DFT results

crystal, space group, theory, result
Mo2IrPt5, Amm2, DFT (PBEsol), cell volume V 238.0 Å³; number of atoms in the cell 16
MgCd4Te5, I-4m2, hybrid DFT (HSE06), cell volume 700.3 Å³; number of formula units Z 2
LiAg2Ga, "Fm-3m, #225", DFT-LDA, volume of the unit cell 234.2 Å³; number of formula units Z 4
Bi2Ge3O9, "P6_3/m, #176", SCAN, unit cell volume 418.0 Å³; number of formula units Z 2
Fe3Co2Ni, "Cmmm, #65", PET-OMat-S (machine-learned potential), cell volume V (Z = 2) 137.4 Å³
ilmenite-type lithium metatantalate, -, DFT (PBE), "unit-cell volume (hexagonal axes, Z = 6) 345.9 Å³"
SrLaON, "Pmma, #51", DFT (r2SCAN), unit cell volume (8 atoms) 166.4 Å³; volume per atom 20.80 Å³
InScO3, "P6_3/mmc, #194", MACE-MPA-0 (machine-learned potential), cell volume 131.8 Å³; number of formula units Z 2
Hf4GaC2Te, "P-6m2, #187", DFT (r2SCAN), unit cell volume 135.0 Å³; number of formula units Z 1
CaAlF5, Cmcm, DFT (r2SCAN), unit cell volume (Z = 4) 353.9 Å³
Zn4Sn3SiP8, "C2, #5", DFT (PBEsol), unit-cell volume 684.1 Å³; number of formula units Z 2
high quartz (silicon dioxide), -, LAK, cell volume V (9 atoms) 122.2 Å³
ZrTaSnTe6, Cm, r²SCAN+rVV10, unit cell volume 550.3 Å³; number of atoms in the cell 18
YScPtPd, "F-43m, #216", DFT (PBEsol), volume of the conventional unit cell 304.4 Å³; number of atoms in the cell 16; volume per atom 19.02 Å³
P8SeS3, "Cm, #8", PET-MAD-S 1.6+D3(BJ) (machine-learned potential), unit cell volume (24 atoms) 473.8 Å³
Ni2Pt9CuZn3Al, "P4/mmm, #123", DFT (r2SCAN), unit-cell volume 224.8 Å³; number of atoms in the cell 16
Tl2CdGeSe4, I-42m, DFT (PBEsol), unit cell volume (Z = 2) 420.5 Å³; volume per atom 26.28 Å³
Na5NpO6, "C2/m, #12", DFT (r2SCAN), unit cell volume (Z = 2) 307.9 Å³; volume per atom 12.83 Å³
Ru (ruthenium metal), "Fm-3m, #225", DFT (PBEsol), volume of the unit cell 53.47 Å³; number of atoms in the cell 4; volume per atom 13.37 Å³
Nb2BP, P63/mmc, DFT (r2SCAN), volume of the conventional unit cell (8 atoms) 113.4 Å³
Fe6InSn, "P4/mmm, #123", DFT (PBEsol), cell volume V (8 atoms) 104.2 Å³
PtZn2Al, "P6_3/mmc, #194", r²SCAN+SOC, unit cell volume 123.2 Å³; number of formula units Z 2; volume per atom 15.41 Å³
cubic barium titanium oxide, -, SevenNet-0+D3(BJ) (machine-learned potential), conventional cell volume (5 atoms) 64.41 Å³
In3GaAs2P2, "Pmm2, #25", rVV10, cell volume 215.1 Å³; number of formula units Z 1